{"formula": "BaGeTeO6", "sg": "P312", "xc": "r²SCAN", "clamped-ion dielectric permittivity ε(∞)": 3.24, "frequency of the lowest Γ-point optical mode [1/cm]": 93, "highest zone-centre vibrational frequency including the LO shift [1/cm]": 739, "frequency of the softest polar mode [1/cm]": 93, "static birefringence Δn(0)": 0.463}
{"formula": "Tb2Ba3O5Cl2", "sg": "I4/mmm", "xc": "r²SCAN", "remark": "has imaginary modes", "clamped-ion dielectric permittivity ε(∞)": 3.64, "optical refractive index": 1.91, "birefringence δ": 0.024, "reflectance in the transparent region below the gap": 0.098, "high-frequency polarizability α_∞ [Å³ per formula unit]": 27.6, "maximum polar LO phonon wavenumber [1/cm]": 720}
{"formula": "LaBS3", "sg": "Pna2_1", "xc": "r²SCAN", "clamped-ion dielectric permittivity ε(∞)": 5.92, "phonon contribution to the static permittivity": 8.24, "optical refractive index": 2.43, "birefringence δ": 0.114, "reflectance in the transparent region below the gap": 0.174, "high-frequency polarizability α_∞ [Å³ per formula unit]": 15.8}
{"formula": "Ba4GeSiS8", "sg": "Pmc21", "xc": "r2SCAN and r2SCAN+rVV10", "clamped-ion dielectric permittivity ε(∞)": 4.86, "phonon contribution to the static permittivity": 10.0, "optical refractive index": 2.20, "birefringence δ": 0.086, "reflectance in the transparent region below the gap": 0.141, "high-frequency polarizability α_∞ [Å³ per formula unit]": 49.6}
{"formula": "C3H11NO7P2Zn", "sg": "P-1", "xc": "r2SCAN and r2SCAN+rVV10", "clamped-ion dielectric permittivity ε(∞)": 2.57, "phonon contribution to the static permittivity": 2.78, "optical refractive index": 1.60, "birefringence δ": 0.052, "reflectance in the transparent region below the gap": 0.054, "high-frequency polarizability α_∞ [Å³ per formula unit]": 18.2}
{"formula": "Bi2Hg3S2Cl8", "sg": "C2/m", "xc": "HSE", "clamped-ion dielectric permittivity ε(∞)": 4.53, "optical refractive index": 2.13, "birefringence δ": 0.161, "reflectance in the transparent region below the gap": 0.130, "high-frequency polarizability α_∞ [Å³ per formula unit]": 51.3}
{"formula": "BaZrF6", "sg": "Cmme", "xc": "r²SCAN", "remark": "has imaginary modes", "clamped-ion dielectric permittivity ε(∞)": 2.45, "phonon contribution to the static permittivity": 8.03, "optical refractive index": 1.57, "birefringence δ": 0.020, "reflectance in the transparent region below the gap": 0.049, "high-frequency polarizability α_∞ [Å³ per formula unit]": 9.33}
{"formula": "BiSrO3", "sg": "R3", "xc": "r²SCAN", "clamped-ion dielectric permittivity ε(∞)": 4.58, "phonon contribution to the static permittivity": 17.5, "optical refractive index": 2.14, "birefringence δ": 0.271, "reflectance in the transparent region below the gap": 0.132, "high-frequency polarizability α_∞ [Å³ per formula unit]": 10.7}
{"formula": "AlGa2N3", "sg": "Imm2", "xc": "HSE", "clamped-ion dielectric permittivity ε(∞)": 4.81, "optical refractive index": 2.19, "birefringence δ": 0.003, "reflectance in the transparent region below the gap": 0.140, "high-frequency polarizability α_∞ [Å³ per formula unit]": 8.86}
{"formula": "WMgF6", "sg": "R-3", "xc": "HSE", "clamped-ion dielectric permittivity ε(∞)": 2.16, "optical refractive index": 1.47, "birefringence δ": 0.008, "reflectance in the transparent region below the gap": 0.036, "high-frequency polarizability α_∞ [Å³ per formula unit]": 7.11}
{"formula": "Ni2BiYO6", "sg": "R3", "xc": "HSE", "clamped-ion dielectric permittivity ε(∞)": 4.85, "optical refractive index": 2.20, "birefringence δ": 0.081, "reflectance in the transparent region below the gap": 0.141, "high-frequency polarizability α_∞ [Å³ per formula unit]": 16.1}
{"formula": "chalcostibite CuSbS2", "sg": "Pnma", "xc": "r2SCAN and r2SCAN+rVV10", "clamped-ion dielectric permittivity ε(∞)": 12.3, "phonon contribution to the static permittivity": 10.7, "optical refractive index": 3.51, "birefringence δ": 0.179, "reflectance in the transparent region below the gap": 0.310, "high-frequency polarizability α_∞ [Å³ per formula unit]": 15.5}
{"formula": "LaI3", "sg": "Cmcm", "xc": "r2SCAN and r2SCAN+rVV10", "clamped-ion dielectric permittivity ε(∞)": 5.05, "phonon contribution to the static permittivity": 4.10, "optical refractive index": 2.25, "birefringence δ": 0.237, "reflectance in the transparent region below the gap": 0.148, "high-frequency polarizability α_∞ [Å³ per formula unit]": 21.4}
{"formula": "In2Mn3Sb3O14", "sg": "C2/m", "xc": "HSE", "clamped-ion dielectric permittivity ε(∞)": 4.17, "optical refractive index": 2.04, "birefringence δ": 0.071, "reflectance in the transparent region below the gap": 0.117, "high-frequency polarizability α_∞ [Å³ per formula unit]": 31.8}
{"formula": "RhZnMgO4", "sg": "Imma", "xc": "PBEsol+U", "clamped-ion dielectric permittivity ε(∞)": 7.66, "phonon contribution to the static permittivity": 5.56, "optical refractive index": 2.77, "birefringence δ": 0.538, "reflectance in the transparent region below the gap": 0.220, "high-frequency polarizability α_∞ [Å³ per formula unit]": 12.3}
{"formula": "Al3LaSrO7", "sg": "Cmm2", "xc": "HSE", "clamped-ion dielectric permittivity ε(∞)": 2.99, "optical refractive index": 1.73, "birefringence δ": 0.034, "reflectance in the transparent region below the gap": 0.072, "high-frequency polarizability α_∞ [Å³ per formula unit]": 15.5}
{"formula": "Ca6Te5", "sg": "C2/m", "xc": "r2SCAN and r2SCAN+rVV10", "clamped-ion dielectric permittivity ε(∞)": 8.30, "phonon contribution to the static permittivity": 5.81, "optical refractive index": 2.88, "birefringence δ": 0.038, "reflectance in the transparent region below the gap": 0.235, "high-frequency polarizability α_∞ [Å³ per formula unit]": 62.8}
{"formula": "Ba2GdNbO6", "sg": "I4/m", "xc": "revPBE", "clamped-ion dielectric permittivity ε(∞)": 4.92}